DFT results

IrSb₂ (P2₁/c, no. 14) / r2SCAN meta-GGA / unit cell volume 268.4 Å³ / number of formula units Z 4 / volume per atom 22.37 Å³
LaCo₅Al₂ (I4/mmm, no. 139) / GGA-PBEsol / volume of the unit cell 204.2 Å³ / number of atoms in the cell 16
NbMoS₂Se₂ (C2/m, no. 12) / rVV10 / volume of the unit cell (Z = 4) 498.3 Å³
TlTe₃ (P4/mbm, no. 127) / r2SCAN+rVV10 / volume of the conventional unit cell (Z = 2) 259.0 Å³
Cu2CdSnTe3Se (Cm) / r2SCAN+rVV10 / volume of the unit cell 452.3 Å³ / number of atoms in the cell 16
PtPd₃ (Cmmm, no. 65) / r2SCAN meta-GGA / volume of the unit cell (8 atoms) 119.8 Å³
CrPd4 (I4/m) / r2SCAN meta-GGA / unit cell volume (Z = 2) 147.6 Å³
Ag₅F₂ (C2/m, no. 12) / r2SCAN meta-GGA / conventional cell volume 219.0 Å³ / number of atoms in the cell 14
NaCl-type SnSb / r2SCAN meta-GGA / cell volume V (Z = 4) 230.7 Å³
Ag8Se (I4/mmm) / r2SCAN+rVV10 / cell volume (Z = 2) 314.6 Å³
TiNbGe₄ (F222, no. 22) / r2SCAN+rVV10 / unit-cell volume 380.9 Å³ / number of atoms in the cell 24 / volume per atom 15.87 Å³
Cd₂SeTe (P3m1, no. 156) / GGA-PBE / volume of the unit cell 132.9 Å³ / number of formula units Z 1
HfRhPtGa (I-4m2) / GGA-PBEsol / unit cell volume (8 atoms) 123.7 Å³ / volume per atom 15.46 Å³
AgNiAsO4 (Cmcm) / PBE+U / unit cell volume (28 atoms) 344.7 Å³
Ta2V3Pt (P63/mmc) / r2SCAN meta-GGA / unit cell volume 181.7 Å³ / number of formula units Z 2
rammelsbergite (NiAs₂) (Pnnm, no. 58) / r2SCAN meta-GGA / unit-cell volume (Z = 2) 97.55 Å³
Tb₂Co₃Si₅ (C2/c, no. 15) / r2SCAN meta-GGA / volume of the unit cell (40 atoms) 586.8 Å³
PtRh₂ (P3̄m1, no. 164) / OFR2 / volume of the conventional unit cell 42.28 Å³ / number of atoms in the cell 3
Rb₂TlSbCl₆ (Fm3̄m, no. 225) / GGA-PBE / conventional cell volume 1474 Å³ / number of atoms in the cell 40
Pb₂STe (R3̄m, no. 166) / GGA-PBEsol / conventional cell volume (hexagonal axes) 349.9 Å³ / number of formula units Z 3
Ni₂HfGa (Fm3̄m, no. 225) / GGA-PBEsol / volume of the unit cell (16 atoms) 216.0 Å³ / volume per atom 13.50 Å³
Ni₅Pt₃O₁₂ (R3̄, no. 148) / r2SCAN meta-GGA / unit cell volume (hexagonal axes, Z = 6) 1213 Å³ / volume per atom 10.11 Å³
YAlO₃ (R3̄c, no. 167) / DFT-LDA / volume of the conventional unit cell (hexagonal axes) 291.6 Å³ / number of formula units Z 6
1T-PtS₂ (P3̄m1, no. 164) / HSE06+D3 / unit cell volume (Z = 1) 55.39 Å³
Zn2Mg2SeTe3 (R3m) / PET-OMat-S (machine-learned potential) / cell volume (hexagonal axes) 723.5 Å³ / number of atoms in the cell 24 / volume per atom 30.15 Å³
TcPt₃B (P3m1, no. 156) / r2SCAN meta-GGA / volume of the conventional unit cell (Z = 1) 67.40 Å³
C8H6S2 (P21/c) / rVV10 / unit cell volume 365.4 Å³ / number of atoms in the cell 32
Ca₂Ag₂US₆ (C2/m, no. 12) / r2SCAN+rVV10 / unit cell volume 520.7 Å³ / number of formula units Z 2
Al2RuO6 (P42/mnm) / r2SCAN meta-GGA / cell volume (Z = 2) 169.9 Å³ / volume per atom 9.440 Å³
Zn₇Al₂₂O₄₀ (P1, no. 1) / r2SCAN meta-GGA / cell volume V 648.6 Å³ / number of formula units Z 1
CoTi2Se4 (C2/m) / r2SCAN meta-GGA / volume of the conventional unit cell (Z = 2) 265.6 Å³ / volume per atom 18.97 Å³
SrSn3Te4 (Pm) / r2SCAN+rVV10 / volume of the unit cell (Z = 1) 268.4 Å³